At the r2SCAN level, monoclinic V<sub>3</sub>RuIr<sub>6</sub> [P2<sub>1</sub>/m, monoclinic] shows a saturation magnetic polarisation J<sub>s</sub> of 0.11 T and a spin polarisation P(E<sub>F</sub>) of 27 %. At the r2SCAN level, trigonal KP<sub>2</sub>TeO<sub>8</sub> [P-3, trigonal] shows a saturation magnetic polarisation J<sub>s</sub> of 0.067 T. At the r2SCAN+rVV10 level, potassium yttrium uranium telluride (K3Y2UTe6) [C2/m] shows a saturation magnetic polarisation J<sub>s</sub> of 0.082 T. According to r2SCAN, ScFeCo2Sb2 [Pmn21] has a saturation magnetic polarisation J<sub>s</sub> of 0.34 T and a spin polarisation P(E<sub>F</sub>) of 96 %. According to r2SCAN, cubic VMoZn<sub>4</sub> [F-43m, cubic] has a saturation magnetic polarisation J<sub>s</sub> of 0.003 T and a spin polarisation P(E<sub>F</sub>) of 11 %. At the r2SCAN+U level, BaMn(SO4)2 [P321] shows a saturation magnetic polarisation J<sub>s</sub> of 0.34 T. According to r2SCAN+rVV10, C8H10N4NiO6S2 [P-1] has a saturation magnetic polarisation J<sub>s</sub> of 0.078 T. According to r2SCAN+rVV10, rhombohedral CrSb<sub>3</sub>S<sub>8</sub> [R-3m, rhombohedral] has a saturation magnetic polarisation J<sub>s</sub> of 0.085 T and a spin polarisation P(E<sub>F</sub>) of -5 %.